* HfN(100)/monolayer GeS junction: r2SCAN+rVV10 (remark: the sheet didn't stay whole) unrelaxed interfacial cleavage energy 1.967 J m⁻², interlayer spacing at the contact 2.789 Å, WF of the contact 2.281 eV, vacuum-level shift ΔE_vac upon sheet adsorption 1.612 eV
* K2UI4Br2 (C2/m): r2SCAN+U energy above the convex hull 22 meV per atom, ρ 4.22 g/cm³
* Sr2AgBi2 (C2/m): r2SCAN+rVV10 G 18.8 GPa, elastic modulus 48.6 GPa, Poisson's ratio 0.29, ρ 7.28 g/cm³, bulk modulus B 38.4 GPa, universal elastic anisotropy index 0.19
* C7H15NO4 (P21): r2SCAN+rVV10 b-axis hole effective mass 34 m0